{"compound": "rock-salt HgTe", "method": "SCAN+rVV10", "unit cell volume (Z = 4) [Å³]": 214.1}
{"compound": "Cu4Zn5", "space_group": "P4/mmm", "method": "r2SCAN+rVV10", "unit cell volume [Å³]": 115.5, "number of formula units Z": 1}